Simulation summary

[HSE06 + SOC] BaBi2O4 (C2/m, no. 12), n-type conduction: Seebeck coefficient at 300 K (doping 1e+18 per cm³) = -514 μV/K, Seebeck coefficient at 300 K (doping 1e+19 per cm³) = -318 μV/K, Seebeck coefficient at 300 K (doping 1e+20 per cm³) = -141 μV/K, Seebeck coefficient at 300 K (doping 1e+21 per cm³) = -22 μV/K
[r2SCAN + SOC] Bi6MoO12 (R-3, no. 148), n-type conduction: Seebeck coefficient at 300 K (doping 1e+18 per cm³) = -538 μV/K, Seebeck coefficient at 300 K (doping 1e+19 per cm³) = -346 μV/K, Seebeck coefficient at 300 K (doping 1e+20 per cm³) = -193 μV/K, Seebeck coefficient at 300 K (doping 1e+21 per cm³) = -96 μV/K